DFT results

Compound, Symmetry, Theory, Niobium 4d density of states at the Fermi energy per eV per niobium atom, Molybdenum 4d density of states at the Fermi energy per eV per molybdenum atom, Nickel 3d density of states at the Fermi energy per eV per nickel atom
tetragonal NiMoNb6, I4/mmm, r2SCAN, 0.64, 0.53, 0.48